{"compound": "monoclinic Tl2Zr3S6", "space_group": "C2/m, #12", "method": "DFT-r2SCAN", "volume of the unit cell (Z = 2) [Å³]": 542.1, "volume per atom [Å³]": 24.64}
{"compound": "tetragonal LaYO2H2", "space_group": "P-4m2, #115", "method": "DFT-PBEsol", "volume of the unit cell (Z = 2) [Å³]": 160.1}
{"compound": "trigonal NaLi3I4", "space_group": "P3m1, #156", "method": "r2SCAN+rVV10", "volume of the unit cell [Å³]": 262.4, "number of formula units Z": 1}
{"compound": "tetragonal AgMg2GaTe4", "space_group": "I-4, #82", "method": "DFT-HSE06", "volume of the unit cell (Z = 2) [Å³]": 517.1}
{"compound": "rock salt CdS", "space_group": "Fm-3m, #225", "method": "r2SCAN+rVV10", "volume of the unit cell (8 atoms) [Å³]": 161.1, "volume per atom [Å³]": 20.13}
{"compound": "tetragonal MgYZn2Pb", "space_group": "I-4m2, #119", "method": "DFT-PBEsol", "volume of the unit cell [Å³]": 211.4, "number of formula units Z": 2, "volume per atom [Å³]": 21.14}
{"compound": "tetragonal CdZnSe2", "space_group": "P-4m2, #115", "method": "r2SCAN+D3(BJ)-ATM", "volume of the unit cell [Å³]": 101.3, "number of formula units Z": 1}
{"compound": "ZnGa2O4 spinel", "method": "LAK", "volume of the unit cell (56 atoms) [Å³]": 595.8}
{"compound": "lonsdaleite (C)", "space_group": "P63/mmc", "method": "non-SCC DFTB+LJ (tight binding)", "volume of the unit cell [Å³]": 23.26, "number of atoms in the cell": 4}
{"compound": "trigonal InGa2AsSb2", "space_group": "P3m1, #156", "method": "r2SCAN+SOC", "volume of the unit cell (6 atoms) [Å³]": 173.5}
{"compound": "monoclinic MgP2O6", "space_group": "C2/c, #15", "method": "DFT-PBEsol", "volume of the unit cell [Å³]": 408.0, "number of formula units Z": 4}
{"compound": "fcc Co", "method": "CHGNet 0.3.0 (machine-learned potential)", "volume of the unit cell [Å³]": 43.04, "number of atoms in the cell": 4}
{"compound": "rhombohedral ZrHfO4", "space_group": "R-3m, #166", "method": "DFT-PBEsol", "volume of the unit cell (hexagonal axes) [Å³]": 193.2, "number of formula units Z": 3}
{"compound": "orthorhombic GaAl2BP4", "space_group": "Pmm2, #25", "method": "GFN1-xTB (tight binding)", "volume of the unit cell [Å³]": 153.0, "number of formula units Z": 1}
{"compound": "rhombohedral ZnHgSTe", "space_group": "R3m, #160", "method": "Stillinger-Weber (force field)", "volume of the unit cell (hexagonal axes) [Å³]": 319.3, "number of formula units Z": 3}
{"compound": "trigonal Ni2CoCuIn2", "space_group": "P3m1, #156", "method": "SevenNet-l3i5 (machine-learned potential)", "volume of the unit cell [Å³]": 84.51, "number of atoms in the cell": 6}